Calculated properties

Mg3ZnGa4 (Immm)
functional: MACE-MPA-0 (machine-learned potential)
unit cell volume (16 atoms): 308.3 Å³

Al2CO (aluminium monoxycarbide) (R-3m)
functional: MACE-MPA-0 (machine-learned potential)
volume of the unit cell (hexagonal axes, 24 atoms): 247.8 Å³

chalcopyrite ZnSiAs2 (I-42d)
functional: r2SCAN
unit cell volume: 343.0 Å³
number of formula units Z: 4

La2LuAlO6 (R3)
functional: PBE
cell volume (hexagonal axes): 426.9 Å³
number of formula units Z: 3